First-principles data

Q: What does PBE-D4 give for Hf-OFF zeolite with 2 Ge atoms?
A: The H₂O binding energy is 63.4 kJ mol⁻¹, the CH₃CN binding energy is 90.2 kJ mol⁻¹, the volumetric mass density is 1.83 g/cm³ and the restricting pore diameter is 6.0 angstrom.